{"compound": "Ca2Mg2Zn", "space_group": "I4/mmm", "method": "DFT (PBEsol)", "density [g/cc]": 2.50, "electronic DOS g(EF) [per eV per atom]": 0.60}
{"compound": "olivine-type ZnLu2S4", "method": "DFT (r2SCAN)", "density [g/cc]": 5.68, "E_compound − E_competing phases [meV per atom]": 12, "E_coh per atom [eV atom⁻¹]": 5.06}
{"compound": "Ni4FeZr", "space_group": "F-43m, #216", "method": "DFT (r2SCAN)", "density [g/cc]": 8.42, "E_coh per atom [eV atom⁻¹]": 5.09, "electronic DOS g(EF) [per eV per atom]": 0.472}
{"compound": "MnFePd2", "space_group": "I4/mmm", "method": "DFT (r2SCAN)", "density [g/cc]": 9.33, "E_coh per atom [eV atom⁻¹]": 4.30, "electronic DOS g(EF) [per eV per atom]": 0.521}
{"compound": "Cd2OCl2", "space_group": "P-3m1, #164", "method": "r2SCAN+rVV10", "density [g/cc]": 5.41, "E_coh per atom [eV atom⁻¹]": 2.93}
{"compound": "LiNi2FeO4", "space_group": "P4122", "method": "r2SCAN+U", "density [g/cc]": 5.60, "E_compound − E_competing phases [meV per atom]": 5}
{"compound": "ThAg2Hg", "space_group": "Fm-3m", "method": "DFT (PBEsol)", "density [g/cc]": 12.44, "electronic DOS g(EF) [per eV per atom]": 0.42}
{"compound": "LuPrO3 perovskite", "method": "DFT (PBE)", "density [g/cc]": 8.19, "E_compound − E_competing phases [meV per atom]": 15}
{"compound": "WScGdO6", "space_group": "P2/c, #13", "method": "r2SCAN+U", "density [g/cc]": 7.33, "E_compound − E_competing phases [meV per atom]": 7}
{"compound": "Zn3Hf", "space_group": "Pm-3m, #221", "method": "DFT (r2SCAN)", "density [g/cc]": 9.74, "E_coh per atom [eV atom⁻¹]": 2.91, "electronic DOS g(EF) [per eV per atom]": 0.57}
{"compound": "InRbH4", "space_group": "I4_1/a, #88", "method": "DFT (PBEsol)", "density [g/cc]": 3.19}
{"compound": "CrTl2KF6", "space_group": "Fm-3m, #225", "method": "r2SCAN+U", "density [g/cc]": 5.98, "E_compound − E_competing phases [meV per atom]": -19}